| crystal | symmetry | functional | result |
|---|---|---|---|
| PtNaAs | #109 | r²SCAN | ΔE_f -0.53 eV atom⁻¹ |
| Y2SiTe | #166 | r2SCAN+rVV10 | cell volume per atom 27.3 Å³/atom |